Simulation summary

| Formula | Symmetry | Functional | Result |
|---|---|---|---|
| MnCo2NiN | P4/mmm, No. 123 | DFT (r2SCAN) | imaginary dielectric function ε2 (interband only) at 3 eV 13; imaginary dielectric function ε2 (interband only) at 5 eV 7.9 |
| La2CoInBi | P4/mmm, No. 123 | r2SCAN+rVV10 | imaginary dielectric function ε2 (interband only) at 0.5 eV 22; imaginary dielectric function ε2 (interband only) at 0.75 eV 20; imaginary dielectric function ε2 (interband only) at 1 eV 17; imaginary dielectric function ε2 (interband only) at 1.25 eV 20; imaginary dielectric function ε2 (interband only) at 1.5 eV 24; imaginary dielectric function ε2 (interband only) at 2 eV 21 |
| CaPd2Ga | P63/mmc | DFT (r2SCAN) | imaginary dielectric function ε2 (interband only) at 0.5 eV 112; imaginary dielectric function ε2 (interband only) at 0.75 eV 27; imaginary dielectric function ε2 (interband only) at 1 eV 10; imaginary dielectric function ε2 (interband only) at 1.25 eV 5.4; imaginary dielectric function ε2 (interband only) at 1.5 eV 3.9; imaginary dielectric function ε2 (interband only) at 2 eV 4.6 |
| IrAuSn4 | P4/mmm, No. 123 | DFT (r2SCAN) | imaginary dielectric function ε2 (interband only) at 3 eV 16; imaginary dielectric function ε2 (interband only) at 5 eV 9.2 |